DFT results

According to DFT-PBEsol, Mo2Cr3C2 (C2/m, no. 12) has a unit cell volume (14 atoms) of 143.8 Å³.
According to GFN1-xTB (tight binding), zinc-blende SiGe (F-43m) has a unit cell volume of 185.1 Å³, a number of formula units Z of 4 and a volume per atom of 23.14 Å³.
At the DFT (LDA) level, rock-salt TiN (Fm-3m) shows a unit cell volume (Z = 4) of 72.56 Å³.
At the DFT (r2SCAN) level, epsilon-Bi2O3 shows a unit cell volume of 364.0 Å³ and a number of formula units Z of 4.